First-principles data

With r2SCAN+rVV10, we obtain for Rb3NpSb2Te6 (C2/m, #12) a magnitude of m_s(Np) with SOC of 3.71 μ_B.
Calculations on F_S in Hf2N2S (Immm, #71) with r2SCAN with HSE06 band edges yield an unpaired electron count at charge +1 of 0.00, an unpaired electron count at charge 0 of 1 and an unpaired electron count at charge -1 of 0.00.
Calculations on Si–Zr–O–N glass (30.5 at.% Si, 9.6 at.% Zr, 19.2 at.% O and 40.7 at.% N) with r2SCAN+rVV10 (remark: a learned potential made the glass) yield a material density of 3.617 g/cm3, a Young's modulus E of 168.925 GPa, a mean number of nearest neighbours around a cation of 4.447, a mean bond distance of 1.860 Å and a ΔE_f of -1.756 eV atom⁻¹.
With r2SCAN+rVV10, we obtain for SrAg2IrCl8 (strontium silver iridium chloride) (P2/m, #10) a first-neighbor distance r(Ir–Cl) of 2.31 Å, a first-neighbor distance r(Ag–Cl) of 2.62 Å and a first-neighbor distance r(Sr–Cl) of 2.88 Å.
With HSE06 hybrid DFT, we obtain for LiTaN2 (lithium tantalum nitride) (I-42d, #122) a frequency of the lowest Γ-point optical mode (negative values denote imaginary frequencies) of 185.9 cm^-1.
Calculations on the La-Mg-In-Sn compound LaMgInSn (Pmmm, #47) with r2SCAN meta-GGA yield a La 5d PDOS at E_F (states/eV/La atom) of 0.60, a La 4f PDOS at E_F (states/eV/La atom) of 0.12, an In 5s PDOS at E_F (states/eV/In atom) of 0.082, an In 5p PDOS at E_F (states/eV/In atom) of 0.35, a Sn 5s PDOS at E_F (states/eV/Sn atom) of 0.059 and a Sn 5p PDOS at E_F (states/eV/Sn atom) of 0.33.
Calculations on a film of GaSe (0001) [P-6m2] on rhombohedral MgAl2Se4 (0001) with r2SCAN+rVV10 yield a work of separation per unit area of 0.241 J/m2, a shortest interfacial contact distance of 3.92 Å and an interface dipole potential step ΔV of 0.0351 eV.
Calculations on a Tl3Ir electrode on a-Al2O3 with r2SCAN meta-GGA (remark: a learned potential made the glass) yield an electrode work function (WF) after interface cleavage of 3.441 eV and a work of separation W_sep without relaxation of 0.317 J/m2.
Calculations on AlTe (C2/m) with HSE06@PBE yield a computed energy band gap of 2.08 eV.
With r2SCAN+rVV10, we obtain for Ba2PdSi (barium palladium silicide) (R3m, #160) an E_coh of 4.01 eV atom⁻¹ and a D_calc of 4.56 g/cm3.
Calculations on ullmannite-type BiIrTe with HSE06 + spin-orbit coupling yield a ratio of electrical conductivity to relaxation time at 600 K without doping of 0.0035 ×10¹⁸ per Ω m s and a ratio of electrical conductivity to relaxation time at 900 K without doping of 0.10 ×10¹⁸ per Ω m s.
With GGA-PBEsol, we obtain for InGaAl4P6 (indium gallium aluminum phosphide) (P1, #1) a volume per atom of 21.1 Å³ per atom.
Calculations on Mg2C3 (magnesium carbide) (C2/m, #12) ((100) biaxial strain, ε = -1.5%) with HISS yield a computed energy band gap of 3.03 eV.
With r2SCAN+rVV10, we obtain for the MgI2/GaGeTe vdW heterojunction a binding energy per unit area of 10.2 meV/Å^2, an interlayer separation of 3.87 Å and a potential step due to the interface dipole of -0.0732 eV.
With MACE-MPA-0 (machine-learned potential), we obtain for the Nb-W compound NbW4 (I4/m, #87) a frequency of the lowest Γ-point optical mode (negative values denote imaginary frequencies) of 144.1 cm^-1.
With r2SCAN+rVV10, we obtain for CaLa2InO (P4/mmm) a La NQCC (absolute value) of 41.1 MHz, a highest La NQR frequency of 8.77 MHz, a zz component of the In electric-field-gradient tensor in its principal axis system of -2.58 ×10²¹ V/m², an EFG asymmetry (In) of 0.00, an In NQCC (absolute value) of 48.2 MHz and a highest In NQR frequency of 8.03 MHz.
With r2SCAN+rVV10, we obtain for ordered Na1.5Li0.5HfTe3 (C2/m, #12) a formation energy relative to the convex hull of 2 meV/atom, an E_coh of 3.87 eV atom⁻¹, a D_calc of 5.86 g/cm3 and a DFT+SOC formation energy of -1.080 eV atom⁻¹.
With r2SCAN meta-GGA, we obtain for a pair of Ge_Sc and Sc_Ge antisite defects in ScGe (scandium germanide) (Cmcm, #63) (charge: 0) a ΔE for site exchange of a nearby atom pair of 4.69 eV.
With r2SCAN meta-GGA, we obtain for Sb3Te4 (P6_3/m, #176) (at the lattice parameters of Sb3Se4) a DOS near E_F (about ±0.4 eV) of 0.445 states/eV per atom.
Calculations on a film of Ni (111) on CaMoO4 (112) with r2SCAN+rVV10 with HSE06 band edges yield a Schottky barrier height for electrons of 0.74 eV.
Calculations on the Ca-Ir-Zn-Al compound CaIrZnAl (Cmc2_1, #36) with r2SCAN meta-GGA yield a wavelength at the reflectance minimum of 400 nm and a R at the reflectance dip of 46 %.
With HSE06 hybrid DFT, we obtain for GaSiTe (R-3m, #166) an n-type Fermi surface complexity factor N_v*K* from HSE06 of 7.9, a HSE06 conduction-band effective mass in the light-mass direction of 0.30 m₀, a m_e* (HSE06, heaviest direction) of 0.48 m₀, a smallest HSE06 direct gap between the first and second conduction bands near the band edge of 0.12 eV, an assured HSE06 conduction-band complexity factor of 7.9 and an assured conduction-band density of states effective mass at the HSE06 level of 1.58 m₀.
Calculations on WV2C2 (tungsten vanadium carbide) (R-3m, #166) with PBEsol+DMFT yield a maximum PM-phase persistent d-shell moment of 0.203 μ_B, an instantaneous d-shell moment (maximum over sites) of 1.790 μ_B and a mass enhancement factor of 1.211.
With HSE06 hybrid DFT, we obtain for O_i in DyMoO4Cl (C2/m, #12) (remark: 4f levels left out) a transition level ε(2+/+) measured from the VBM of 0.76 eV, a transition level ε(2+/+) measured down from the CBM of 3.04 eV, a transition level ε(+/0) measured from the VBM of 0.97 eV, a transition level ε(+/0) measured down from the CBM of 2.83 eV, a transition level ε(0/2−) measured from the VBM of 2.03 eV and a transition level ε(0/2−) measured down from the CBM of 1.77 eV.